Computed values

At the r2SCAN level, Na7EuGa6AlGe5O24(BH4)2 (P1) shows a cell volume of 763.6 Å³ and a number of atoms in the cell of 54.
At the r2SCAN level, Si3As2P (P2/m) shows a unit cell volume of 332.2 Å³ and a number of formula units Z of 2.
At the PBEsol level, Heusler TiCo2Sn (Fm-3m) shows a volume of the conventional unit cell of 216.4 Å³ and a number of formula units Z of 4.
According to PET-OMat-S+D3(BJ) (machine-learned potential), rhombohedral ZrSn₃S₈ (R3̄m) has a unit cell volume (hexagonal axes) of 827.7 Å³ and a number of formula units Z of 3.